## Ti-Hf-Ru compound Ti<sub>4</sub>HfRu (P4/mmm)
LDA results
average DOS within approximately ±0.2 eV of the Fermi level: 1.125 states/eV per atom

## calcium iridium gallium silicide (CaIrGaSi) (R3m), on the lattice of CaIrGaAl
PBEsol results
average DOS within approximately ±0.2 eV of the Fermi level: 0.453 states/eV per atom
Fermi-surface average of v<sub>F</sub>: 6.217 10⁵ m/s
direction-averaged Drude plasma frequency: 4.986 eV
ħω_p,ab: 5.416 eV
ħω_p,c: 3.991 eV
direction-averaged ρλ: 13.46 10⁻¹⁶ Ω m²

## Hf-Ru-Co-Al compound HfRuCoAl (F-43m), on the lattice of HfRuIrAl
LAK results
remark: doubtful: the cells may be in different spin or electronic states, so their differences needn't come from the stated change
average DOS within approximately ±0.2 eV of the Fermi level: 0.148 states/eV per atom

## TaAs (P-62m)
r2SCAN results
average DOS within approximately ±0.2 eV of the Fermi level: 0.399 states/eV per atom

## Cr3Si-type Nb<sub>3</sub>Rh, -2% biaxial strain in the (111) plane
MS1 results
average DOS within approximately ±0.2 eV of the Fermi level: 0.700 states/eV per atom
E<sub>strain</sub>: 13.35 meV atom⁻¹
direction-averaged in-plane stress σ<sub>ip</sub> (positive for tension): -6.228 GPa

## LaPtGa2 (Cmmm), -4.5% biaxial strain in the (010) plane
rMS-RPBEl results
average DOS within approximately ±0.2 eV of the Fermi level: 0.544 states/eV per atom
E<sub>strain</sub>: 51.00 meV atom⁻¹
direction-averaged in-plane stress σ<sub>ip</sub> (positive for tension): -8.425 GPa

## Y<sub>4</sub>C<sub>2</sub>SbP (P-6m2)
r2SCAN-L results
average DOS within approximately ±0.2 eV of the Fermi level: 0.332 states/eV per atom

## PtTe (R-3m), +2.4% uniaxial strain along [1-100]
LDA (VWN) results
average DOS within approximately ±0.2 eV of the Fermi level: 0.474 states/eV per atom
Fermi-surface average of v<sub>F</sub>: 7.837 10⁵ m/s

## Nb<sub>4</sub>InC<sub>2</sub>Se (P-6m2)
HSE06 results
average DOS within approximately ±0.2 eV of the Fermi level: 0.315 states/eV per atom

## SrAg6As2 (P4/mmm), at 3 GPa
LDA results
average DOS within approximately ±0.2 eV of the Fermi level: 0.340 states/eV per atom

## Ir-Fe compound Ir<sub>4</sub>Fe (R-3m)
AM05 results
average DOS within approximately ±0.2 eV of the Fermi level: 1.024 states/eV per atom
near-E<sub>F</sub> spin polarization: -7.07 %
max. atomic spin moment m<sub>s</sub>: 2.522 μ_B

## Cu2Sb-type manganese aluminum germanide (P4/nmm)
PBEsol results
average DOS within approximately ±0.2 eV of the Fermi level: 0.570 states/eV per atom
near-E<sub>F</sub> spin polarization: -45.94 %
max. atomic spin moment m<sub>s</sub>: 1.803 μ_B
measured: ordered moment 1.7 μB (Cu2Sb type, for Mn, M(I) site)

## Sn2MnTe4 (C2/m)
PBEsol results
average DOS within approximately ±0.2 eV of the Fermi level: 0.415 states/eV per atom
near-E<sub>F</sub> spin polarization: 25.27 %
max. atomic spin moment m<sub>s</sub>: 3.638 μ_B

## strontium copper germanide (SrCuGe) (I4<sub>1</sub>md), (1 1 0) slab, 6.1 Å film
r2SCAN results
average DOS within approximately ±0.2 eV of the Fermi level: 0.708 states/eV per atom

## Y2Au3Si (Pmm2), +1.5% biaxial strain in the (100) plane, other dimensions held
vdW-DF-C09 results
average DOS within approximately ±0.2 eV of the Fermi level: 0.471 states/eV per atom

## Ag-Cu-Al compound AgCuAl<sub>3</sub> (I4mm), (1 1 0) slab, 5.9 Å film
PBEsol results
average DOS within approximately ±0.2 eV of the Fermi level: 0.509 states/eV per atom